compound  symmetry  case  theory  remark  net spin moment of the cell [μB]  largest spin moment on one atom [μB]
GeS2  I-42d  Mg_{Ge}, 1 in 10  r2SCAN+rVV10  -  2  0.218
Mg4RbSb3  R-3m  In_{Mg} (4-fold site), 1 in 16  HSE06  doubtful  0.500  0.091
orthorhombic MgGeN2  Pna21  In_{Ge}, 1 in 8  rev-vdW-DF2  -  0.925  0.140
Na2LiScCl6  R3  neutral Sc-on-Na antisite (site 2 of 2), 40-atom cell  HLE16  -  1.993  0.632